Q: What does r2SCAN+rVV10 give for Zn (0001) deposited on KCl (001) (remark: this method failed a lab check: a work of adhesion's change between two substrates)?
A: The interface separation energy is 0.32 J m⁻², the interfacial work of adhesion (bounded above by 2γ of the metal) is 0.32 J m⁻² and the equilibrium wetting angle θ_eq is 117 deg.

Task: estimate the r2SCAN+rVV10 result for tetragonal Zr3GeO8 (101) grown on trigonal Si3N4 (10-10).
Answer: work of separation per unit area 2.62 J m⁻², shortest film–substrate distance 1.57 Å and interface dipole 0.208 eV

Task: estimate the r2SCAN+rVV10 result for tetragonal MgF2 (110) grown on cubic InSb (110).
Answer: work of separation per unit area 0.562 J m⁻², shortest film–substrate distance 2.39 Å and interface dipole 0.332 eV

Task: estimate the r2SCAN+rVV10 result for fcc Ag (111) grown on cubic Li2Te (111) (remark: this method failed a lab check: work of separation).
Answer: work of separation per unit area 0.651 J m⁻²

Task: estimate the r2SCAN+rVV10 result for β-Mo2N (001) grown on hexagonal BN (0001) (remark: this method failed a lab check: work of separation).
Answer: work of separation per unit area 0.709 J m⁻²

Task: estimate the r2SCAN+rVV10 result for Td-WTe2 (001) grown on γ′-Cu3Al (021).
Answer: work of separation per unit area 0.60 J m⁻², shortest film–substrate distance 2.47 Å and contact potential -0.19 eV

Task: estimate the r2SCAN+rVV10 result for 6H SiC(0001)B on Fm-3m ZrO2(111).
Answer: work of separation per unit area 2.54 J m⁻², shortest film–substrate distance 1.95 Å and interface dipole 1.67 eV

Task: estimate the r2SCAN+rVV10 result for tetragonal V8N (110) grown on tetragonal AgAlSe2 (101) (remark: this method failed a lab check: work of separation).
Answer: work of separation per unit area 2.66 J m⁻²

Task: estimate the r2SCAN+rVV10 result for B2 VTc (110) grown on tetragonal CuAl2 (110), lattice match 3.
Answer: work of separation per unit area 3.93 J m⁻², shortest film–substrate distance 2.51 Å and contact potential 0.318 eV

Q: What does r2SCAN+rVV10 give for orthorhombic GdAlO3 (110) grown on orthorhombic Al4CO4 (110)?
A: The work of separation per unit area is 2.26 J m⁻², the shortest film–substrate distance is 1.79 Å and the interface dipole is -1.49 eV.

Q: What does r2SCAN+rVV10 give for cubic V3Si (100) grown on tetragonal CsAuCl3 (001) (remark: this method failed a lab check: work of separation)?
A: The work of separation per unit area is 1.57 J m⁻².

Task: estimate the r2SCAN+rVV10 result for zircon-type NbBO4 (100) grown on rock-salt KH (110).
Answer: work of separation per unit area 1.37 J m⁻², shortest film–substrate distance 1.84 Å and interface dipole 3.72 eV

Task: estimate the r2SCAN+rVV10 result for ferroelectric orthorhombic ZrO2 (110) grown on cubic HfO2 (110).
Answer: work of separation per unit area 3.72 J m⁻², shortest film–substrate distance 2.13 Å and interface dipole 0.00 eV

Task: estimate the r2SCAN+rVV10 result for Al (111) deposited on Ta2O5 (111) (remark: this method failed its lab check).
Answer: interface separation energy 0.91 J m⁻², interfacial work of adhesion (bounded above by 2γ of the metal) 0.91 J m⁻² and equilibrium wetting angle θ_eq 97 deg

Q: What does r2SCAN+rVV10 give for rhombohedral GeSb2Te4 (0001) grown on tetragonal RbAlF4 (001)?
A: The work of separation per unit area is 0.14 J m⁻², the shortest film–substrate distance is 3.81 Å and the interface dipole is 0.19 eV.

Task: estimate the r2SCAN+rVV10 result for Fm-3m NiSi2(110) on P2/c InNbO4(110) (remark: this method failed a lab check: work of separation).
Answer: work of separation per unit area 1.42 J m⁻²

Task: estimate the r2SCAN+rVV10 result for cubic ZnGa2O4 (100) grown on cubic MgRh2O4 (100).
Answer: work of separation per unit area 5.07 J m⁻², shortest film–substrate distance 1.97 Å and interface dipole 1.11 eV

Q: What does r2SCAN+rVV10 give for cubic GeTe (110) grown on tetragonal ZnSnAs2 (110)?
A: The work of separation per unit area is 0.81 J m⁻², the shortest film–substrate distance is 2.62 Å and the interface dipole is 0.00 eV.

Q: What does r2SCAN+rVV10 give for rhombohedral RbHoS2 (10-14) grown on orthorhombic BaZnOS (010)?
A: The work of separation per unit area is 0.54 J m⁻², the shortest film–substrate distance is 2.84 Å and the interface dipole is -0.82 eV.

Task: estimate the r2SCAN+rVV10 result for V (110) deposited on Al-terminated Ti3AlC2 (0001).
Answer: interface separation energy 3.95 J m⁻², interfacial work of adhesion (bounded above by 2γ of the metal) 3.95 J m⁻², equilibrium wetting angle θ_eq 69.4 deg and equilibrium interfacial distance d_0 2.12 Å

Q: What does r2SCAN+rVV10 give for cubic ZrC (100) grown on δ-NbN (100)?
A: The work of separation per unit area is 1.59 J m⁻², the shortest film–substrate distance is 2.05 Å and the contact potential is 0.930 eV.

Q: What does r2SCAN+rVV10 give for NiAl (110) deposited on PdCoO2 (01−12) (remark: this method failed its lab check)?
A: The interface separation energy is 2.31 J m⁻², the interfacial work of adhesion (bounded above by 2γ of the metal) is 2.31 J m⁻² and the equilibrium wetting angle θ_eq is 81 deg.

Task: estimate the r2SCAN+rVV10 result for cubic NaBr (100) grown on cubic BaSnO3 (100).
Answer: work of separation per unit area 1.15 J m⁻², shortest film–substrate distance 2.66 Å and interface dipole 0.666 eV

Task: estimate the r2SCAN+rVV10 result for tetragonal Zr3GeO8 (001) grown on rhombohedral BaGeF6 (10-10).
Answer: work of separation per unit area 0.53 J m⁻², shortest film–substrate distance 2.39 Å and interface dipole 0.48 eV